Simulation summary

NiSb (nickel antimonide) (P6₃/mmc), using the NiAs cell parameters
functional: DFT-PBEsol
mean NN distance: 2.419 angstrom
⟨d⟩ from the Sb site to its 6 NNs: 2.419 angstrom

Al (Fm-3m), at 2.5 GPa
functional: DFT-PBE
compression modulus: 90 GPa
experiment: Al (fcc, Fm-3m) at ambient pressure: bulk modulus 76 GPa (298 K, from elastic constants)

KNbSe2 (P63/mmc)
functional: HSE06+D3
calculated minimum direct band gap: 1.66 eV
calculated density: 5.66 g/cc
energy above the convex hull of competing phases: -36 meV/atom

KPdCl₃ (potassium palladium chloride) (Pnma)
functional: DFT (r2SCAN)
calculated density: 3.53 g/cc
energy above the convex hull of competing phases: 30 meV/atom
cohesive energy Ec: 3.08 eV atom⁻¹
electronic DOS g(EF): 0.22 per eV per atom

NpSi₂ (neptunium silicide) (I4₁/amd)
functional: DFT (r2SCAN)
calculated density: 8.55 g/cc
energy above the convex hull of competing phases: -150 meV/atom
cohesive energy Ec: 5.11 eV atom⁻¹
electronic DOS g(EF): 0.69 per eV per atom
experiment: density 9.08 g/cm³ (X-ray)

HfIr₃ intermetallic, (111)-oriented film, around 9 angstroms thick, outermost hafnium swapped out for zirconium
functional: DFT-PBEsol
mean NN distance: 2.717 angstrom
thickness t measured between outermost atomic centres: 6.827 angstrom
nearest-neighbour distance from a substitution site to the rest of the slab: 2.774 angstrom

Sr₄MgRe₂O₁₂ (strontium magnesium rhenium oxide) (R3̄m)
functional: r2SCAN, of the electrons alone, at long wavelengths
refr. index: 2.130
birefringence δ: 0.010

CrAsO₄ (P2₁/c)
functional: DFT-PBE
maximum magnetic moment on an individual atom: 2.26 μ_B
net magnetization: 0.00 T
energy change from FM to the most stable non-FM ordering: -42 meV per magnetic atom

DyNiIn intermetallic (P6̄2m), (101̄1) surface plane, non-spin-polarized
functional: DFT (r2SCAN)
specific surface energy: 1.4 J/m2

Ra₂GaF₇ (radium gallium fluoride) (C2/m)
functional: r2SCAN+rVV10
calculated density: 6.55 g/cc
energy above the convex hull of competing phases: 40 meV/atom
cohesive energy Ec: 4.90 eV atom⁻¹

Ca₂CoO₄ (calcium cobalt oxide) (I4/mmm), double counting: following, kelvin: 600
functional: PBEsol+DMFT at 600 K
proportion of states on the magnetic ions at the poorer edge of the DMFT band gap, defined as 0 if the gap is absent or set by a broad band: 0.0 %

SiC (Imm2), neutral C vacancy (site 3 of 3), 30-atom supercell
functional: DFT-PBE
DOS near EF (about ±0.4 eV): 0.130 states/eV per atom